First-principles data

| Formula | Functional | Remark | Work of separation (WoS) [J m-2] |
|---|---|---|---|
| P21/c MoO2(010) on Pm-3m SrZrO3(100) | r2SCAN+rVV10 | this method failed a lab check: work of separation | 1.25 |
| I41md TaAs(101) on P63mc BeO(11-20) | r2SCAN+rVV10 | this method failed a lab check: work of separation | 0.619 |